Calculated properties

crystal, space group, method, remark, result
cubic antiperovskite Ni3CuN, -, SOGGA11, -, unit cell volume 53.69 Å³; number of formula units Z 1; volume per atom 10.74 Å³
tetragonal Ta3Nb2Rh, P4/mmm, MACE-MPA-0 (machine-learned potential), -, unit cell volume (6 atoms) 105.4 Å³
orthorhombic CSi3, Pmmn, GFN1-xTB (tight binding), -, unit cell volume (Z = 2) 128.5 Å³
BaAl2Zn2, I4/mmm, r²SCAN, -, unit cell volume 222.3 Å³; number of formula units Z 2
TiAsCl, P3m1, PBE+D3(BJ), -, volume of the unit cell (Z = 1) 61.19 Å³
rhombohedral AuInSe2, R-3m, GGA-PBEsol, -, "unit cell volume (hexagonal axes, Z = 3) 327.4 Å³; volume per atom 27.28 Å³"
Ca4Au2Se3, P-3m1, r²SCAN, -, unit cell volume 232.7 Å³; number of atoms in the cell 9; volume per atom 25.86 Å³
rhombohedral Ti3Mo2, R-3m, r²SCAN, -, "unit cell volume (hexagonal axes, 15 atoms) 242.9 Å³"
trigonal SrGeCO, P3m1, GGA-PBEsol, -, cell volume V 64.11 Å³; number of atoms in the cell 4; volume per atom 16.03 Å³
monoclinic Mn2Sc7S10, C2/m, r2SCAN+rVV10, -, volume of the conventional unit cell 692.4 Å³; number of atoms in the cell 38
monoclinic Mg17CuZn11, Cm, r²SCAN, -, cell volume V (58 atoms) 1045 Å³
bcc sodium, -, GGA-PBE, -, unit cell volume 73.01 Å³; number of atoms in the cell 2
cubic Li3Ag, Fm-3m, PBE+D3(BJ), -, unit-cell volume 242.7 Å³; number of formula units Z 4
rhombohedral KBa2TlI6, R3, r2SCAN+D4, -, "volume of the unit cell (hexagonal axes, 30 atoms) 1561 Å³"
trigonal Ti2ZrS4Se2, P3m1, rVV10, -, conventional cell volume (9 atoms) 195.4 Å³; volume per atom 21.71 Å³
orthorhombic ordered Ta0.5Nb0.5VAl, Imm2, r²SCAN, -, conventional cell volume 185.6 Å³; number of atoms in the cell 12
vacancy-ordered double perovskite cesium zirconium iodide, -, rev-vdW-DF2, -, cell volume V (Z = 4) 1554 Å³
tetragonal KScNb2O6, P4/mmm, GGA-PBE, -, conventional cell volume 128.2 Å³; number of atoms in the cell 10
AlGeSe, R-3m, r2SCAN+D3(BJ), -, unit cell volume (hexagonal axes) 433.5 Å³; number of formula units Z 6
tetragonal strontium orthoplumbate, I4/mmm, GGA-PBEsol, -, unit cell volume (Z = 2) 225.2 Å³; volume per atom 16.09 Å³
orthorhombic PtAg3, Pmmm, r²SCAN, -, unit cell volume 66.63 Å³; number of atoms in the cell 4; volume per atom 16.66 Å³
cubic BaWF6, Fm-3m, GGA-PBEsol, -, volume of the unit cell 740.8 Å³; number of formula units Z 4
orthorhombic ordered Fe7Al0.5Ga0.5, Cmmm, HSE, doubtful, cell volume 405.0 Å³; number of atoms in the cell 32; volume per atom 12.66 Å³
hexagonal WPb2, P6_222, EAM (force field), doubtful: it relaxed to a cell whose proportions differ from the given one's by over 8%, unit cell volume (Z = 3) 233.5 Å³